Calculated properties

| Crystal | Space group | Functional | Result |
|---|---|---|---|
| In5 Pd2 Ti4 | P2/m | r²SCAN | Pd-site V_zz -4.87 ×10²¹ V/m²; Pd quadrupolar asymmetry parameter η_Q 0.43; size of the Pd NMR quadrupolar coupling C_Q 77.7 MHz; position of the highest-frequency peak in the palladium NQR spectrum 22.6 MHz |
| iron orthovanadate (FeVO4) | P-1 | r2SCAN+U+rVV10 | Fe-site V_zz 2.00 ×10²¹ V/m²; Fe quadrupolar asymmetry parameter η_Q 0.37; V-site V_zz -2.33 ×10²¹ V/m²; V quadrupolar asymmetry parameter η_Q 0.47; size of the V NMR quadrupolar coupling C_Q 2.93 MHz; position of the highest-frequency peak in the vanadium NQR spectrum 0.614 MHz |
| Zn2SnSb3 | Cc | r2SCAN+rVV10 | Sn-site V_zz -3.02 ×10²¹ V/m²; Sn quadrupolar asymmetry parameter η_Q 0.95 |
| NaCuPdF6 | P42nm | r2SCAN+U | Na-site V_zz -1.35 ×10²¹ V/m²; Na quadrupolar asymmetry parameter η_Q 0.06; size of the Na NMR quadrupolar coupling C_Q 3.39 MHz; position of the highest-frequency peak in the sodium NQR spectrum 1.70 MHz; Cu-site V_zz 26.6 ×10²¹ V/m²; Cu quadrupolar asymmetry parameter η_Q 0.15 |
| F6 Se1 Sr1 | Fm-3m | r²SCAN | Sr-site V_zz 0.00 ×10²¹ V/m²; Se-site V_zz 0.00 ×10²¹ V/m²; F-site V_zz 13.9 ×10²¹ V/m²; F quadrupolar asymmetry parameter η_Q 0.00 |
| C5H6ClNO5 | P-1 | r2SCAN+rVV10 | N-site V_zz 1.58 ×10²¹ V/m²; N quadrupolar asymmetry parameter η_Q 0.69; size of the N NMR quadrupolar coupling C_Q 0.780 MHz; position of the highest-frequency peak in the nitrogen NQR spectrum 0.720 MHz; Cl-site V_zz 0.76 ×10²¹ V/m²; Cl quadrupolar asymmetry parameter η_Q 0.49 |
| Ca1 Cl2 Fr2 I2 | I4/mmm | r2SCAN+rVV10 | Fr-site V_zz 3.50 ×10²¹ V/m²; Fr quadrupolar asymmetry parameter η_Q 0.00; Ca-site V_zz 0.49 ×10²¹ V/m²; Ca quadrupolar asymmetry parameter η_Q 0.00; size of the Ca NMR quadrupolar coupling C_Q 0.484 MHz; position of the highest-frequency peak in the calcium NQR spectrum 0.104 MHz |
| Au1 Mn2 Rh1 | Pmmm | r²SCAN | Mn-site V_zz -1.49 ×10²¹ V/m²; Mn quadrupolar asymmetry parameter η_Q 0.93; size of the Mn NMR quadrupolar coupling C_Q 11.9 MHz; position of the highest-frequency peak in the manganese NQR spectrum 3.18 MHz; Rh-site V_zz 4.10 ×10²¹ V/m²; Rh quadrupolar asymmetry parameter η_Q 0.70 |
| La6 Sc1 Te8 | R-3 | r2SCAN+rVV10 | La-site V_zz -4.02 ×10²¹ V/m²; La quadrupolar asymmetry parameter η_Q 0.36; size of the La NMR quadrupolar coupling C_Q 20.0 MHz; position of the highest-frequency peak in the lanthanum NQR spectrum 4.24 MHz; Sc-site V_zz 1.53 ×10²¹ V/m²; Sc quadrupolar asymmetry parameter η_Q 0.00 |
| Ca2 Pd2 Zn15 | R-3m | r²SCAN | Ca-site V_zz -0.53 ×10²¹ V/m²; Ca quadrupolar asymmetry parameter η_Q 0.00; size of the Ca NMR quadrupolar coupling C_Q 0.519 MHz; position of the highest-frequency peak in the calcium NQR spectrum 0.111 MHz; Pd-site V_zz 1.65 ×10²¹ V/m²; Pd quadrupolar asymmetry parameter η_Q 0.00 |
| Cs1 Mo1 Rb1 S4 | P2_1/m | r2SCAN+rVV10 | Cs-site V_zz 2.41 ×10²¹ V/m²; Cs quadrupolar asymmetry parameter η_Q 0.82; size of the Cs NMR quadrupolar coupling C_Q 0.200 MHz; position of the highest-frequency peak in the cesium NQR spectrum 0.040 MHz; Rb-site V_zz 2.74 ×10²¹ V/m²; Rb quadrupolar asymmetry parameter η_Q 0.98 |
| Ag2 Al1 S6 Ti2 | C2/m | r²SCAN | Ag-site V_zz -15.5 ×10²¹ V/m²; Ag quadrupolar asymmetry parameter η_Q 0.33; Al-site V_zz 1.61 ×10²¹ V/m²; Al quadrupolar asymmetry parameter η_Q 0.14; size of the Al NMR quadrupolar coupling C_Q 5.72 MHz; position of the highest-frequency peak in the aluminum NQR spectrum 1.71 MHz |